First-principles data

formula & space group & system & theory & remark & result \\
\hline
Ca$_{2}$RhAgN & P4/mmm, tetragonal & - & PBEsol+DMFT & - & electronic heat capacity coefficient γ 4.850 mJ/(mol K²) \\
melt-quenched amorphous 52.4Ga$_{2}$O$_{3}$-28.6ZnO-6.3In$_{2}$O$_{3}$-12.7SnO$_{2}$ (mol%) & - & - & r²SCAN+rVV10 & a learned potential made the glass & vibrational entropy at 300 K 2.43 k_B per atom; zero-point energy 68.2 meV/atom \\
Hf$_{2}$TiNiIr$_{2}$Al$_{3}$ & Amm2, orthorhombic & - & r2SCAN meta-GGA & - & energy above hull 21 meV/atom; cohesive energy 6.11 eV/atom; states at Fermi level 0.20 per eV per atom; unenhanced Sommerfeld coefficient 4.14 mJ/(mol K²); density 10.8 g/cm³; formation energy with spin-orbit coupling -0.878 eV/atom \\
nickel carbide (Ni$_{3}$C) & P6$_{3}$22, hexagonal & under biaxial strain of +0.75% in the (10$\bar{1}$0) plane & PBEsol+DMFT & - & electronic heat capacity coefficient γ 7.468 mJ/(mol K²) \\
La$_{2}$N$_{2}$S & C2/c, monoclinic & - & r2SCAN meta-GGA & - & isochoric heat capacity (50 K) 26.0 J/(mol K); isochoric heat capacity (100 K) 59.5 J/(mol K); isochoric heat capacity (200 K) 92.0 J/(mol K); isochoric heat capacity (298 K) 105.0 J/(mol K); isochoric heat capacity (600 K) 118.0 J/(mol K); isochoric heat capacity (1000 K) 122.0 J/(mol K) \\
V$_{3}$AlC & Cmcm, orthorhombic & - & r2SCAN meta-GGA & - & energy above hull 68 meV/atom; cohesive energy 5.48 eV/atom; states at Fermi level 0.43 per eV per atom; unenhanced Sommerfeld coefficient 5.10 mJ/(mol K²); density 5.23 g/cm³ \\
Ni$_{8}$Ir$_{2}$Zn & C2/m, monoclinic & - & r2SCAN meta-GGA & - & energy above hull 19 meV/atom; cohesive energy 4.85 eV/atom; states at Fermi level 0.97 per eV per atom; unenhanced Sommerfeld coefficient 25.2 mJ/(mol K²); density 12.07 g/cm³; formation energy with spin-orbit coupling -0.040 eV/atom \\
Ba$_{4}$Cu$_{2}$Si$_{21}$ & Ama2, orthorhombic & - & r2SCAN meta-GGA & - & energy above hull 0.0 meV/atom; cohesive energy 4.46 eV/atom; states at Fermi level 0.17 per eV per atom; unenhanced Sommerfeld coefficient 10.8 mJ/(mol K²); density 3.80 g/cm³ \\
Sc$_{2}$Co$_{3}$Ga & R$\bar{3}$m, rhombohedral & uniaxial strain ∥ [1$\bar{1}$00]: -1% & PBEsol+DMFT & - & electronic heat capacity coefficient γ 19.980 mJ/(mol K²) \\
ScCrAs$_{2}$ & R$\bar{3}$m, rhombohedral & - & r2SCAN meta-GGA & - & energy above hull 62 meV/atom; cohesive energy 4.25 eV/atom; states at Fermi level 0.11 per eV per atom; unenhanced Sommerfeld coefficient 1.04 mJ/(mol K²); density 5.54 g/cm³ \\
BaCaBi & I4/mmm, tetragonal & - & r²SCAN+rVV10 & - & energy above hull 0.0 meV/atom; cohesive energy 3.38 eV/atom; states at Fermi level 0.13 per eV per atom; unenhanced Sommerfeld coefficient 0.93 mJ/(mol K²); density 5.50 g/cm³; formation energy with spin-orbit coupling -1.026 eV/atom \\
Na$_{2}$FeH$_{4}$ & I4/mmm, tetragonal & - & PBEsol+DMFT & - & electronic heat capacity coefficient γ 23.716 mJ/(mol K²) \\
Sr$_{2}$Fe$_{3}$O$_{3}$S$_{2}$ & Pbam, orthorhombic & - & r2SCAN meta-GGA & - & isochoric heat capacity (50 K) 52 J/(mol K); isochoric heat capacity (100 K) 126 J/(mol K); isochoric heat capacity (200 K) 195 J/(mol K); isochoric heat capacity (298 K) 221 J/(mol K); isochoric heat capacity (600 K) 241 J/(mol K); isochoric heat capacity (1000 K) 246 J/(mol K) \\
ZnSiAsP & I2$_{1}$2$_{1}$2$_{1}$, orthorhombic & - & r2SCAN meta-GGA & - & isochoric heat capacity (50 K) 19.2 J/(mol K); isochoric heat capacity (100 K) 44.8 J/(mol K); isochoric heat capacity (200 K) 74.8 J/(mol K); isochoric heat capacity (298 K) 86.4 J/(mol K); isochoric heat capacity (600 K) 96.0 J/(mol K); isochoric heat capacity (1000 K) 98.4 J/(mol K) \\
Y$_{2}$CoNi$_{3}$Si$_{4}$ & P$\bar{4}$m2, tetragonal & under biaxial strain of +0.5% in the (100) plane & PBEsol+DMFT & - & electronic heat capacity coefficient γ 21.65 mJ/(mol K²) \\
Er2SiO5 & P21/c & - & r2SCAN meta-GGA & - & vibrational entropy (50 K) 11.2 J/(mol K); vibrational entropy (100 K) 40.0 J/(mol K); vibrational entropy (200 K) 100.8 J/(mol K); vibrational entropy (298 K) 152.0 J/(mol K); vibrational entropy (600 K) 267.2 J/(mol K); vibrational entropy (1000 K) 362.4 J/(mol K) \\
PtGa with nickel occupying 2 out of 12 platinum sites & - & - & r2SCAN meta-GGA & - & volume change on forming from the elements -13.7 %; heat of formation -0.629 eV/atom; energy above competing phases 0.00097 eV/atom \\
ZrCuGeSi & P4/nmm & - & a learned potential, harmonic, at constant volume, without any electrons' part, on a structure that the potential relaxed and DFT didn't & - & harmonic heat capacity at 298 K by a learned potential 91.2 J/(mol K) \\
CdSnPAs & I212121 & - & r2SCAN meta-GGA & - & lowest optical phonon at the zone centre (negative if imaginary) 51.24 cm⁻¹; mean linear thermal expansion coefficient at 300 K 5.165 10⁻⁶/K; mean Grüneisen parameter at 300 K 0.650; heat capacity at constant pressure at 300 K 93.28 J/(mol K); entropy at 298.15 K 144.84 J/(mol K) \\
MgTiIrZn & F$\bar{4}$3m, cubic & - & r2SCAN meta-GGA & - & energy above hull 48 meV/atom; cohesive energy 4.25 eV/atom; states at Fermi level 0.72 per eV per atom; unenhanced Sommerfeld coefficient 6.80 mJ/(mol K²); density 9.07 g/cm³; formation energy with spin-orbit coupling -0.497 eV/atom \\
ScRhCuSi$_{2}$ & I$\bar{4}$m2, tetragonal & - & r2SCAN meta-GGA & - & energy above hull 46 meV/atom; cohesive energy 5.30 eV/atom; states at Fermi level 0.60 per eV per atom; unenhanced Sommerfeld coefficient 7.15 mJ/(mol K²); density 5.94 g/cm³ \\
Zr$_{3}$Cu$_{2}$Ga$_{4}$ & C2/m, monoclinic & - & r2SCAN meta-GGA & - & energy above hull 3 meV/atom; cohesive energy 4.59 eV/atom; states at Fermi level 0.38 per eV per atom; unenhanced Sommerfeld coefficient 8.01 mJ/(mol K²); density 7.46 g/cm³ \\
Cu$_{7}$Si & Fm$\bar{3}$m, cubic & - & r2SCAN meta-GGA & - & vibrational entropy (50 K) 17.6 J/(mol K); vibrational entropy (100 K) 74.4 J/(mol K); vibrational entropy (200 K) 178.4 J/(mol K); vibrational entropy (298 K) 250.4 J/(mol K); vibrational entropy (600 K) 384.8 J/(mol K); vibrational entropy (1000 K) 485.6 J/(mol K) \\
Ca$_{6}$FeN$_{5}$ & P6$_{3}$/mcm, hexagonal & - & r2SCAN meta-GGA & - & isochoric heat capacity (50 K) 36 J/(mol K); isochoric heat capacity (100 K) 118 J/(mol K); isochoric heat capacity (200 K) 212 J/(mol K); isochoric heat capacity (298 K) 251 J/(mol K); isochoric heat capacity (600 K) 284 J/(mol K); isochoric heat capacity (1000 K) 294 J/(mol K) \\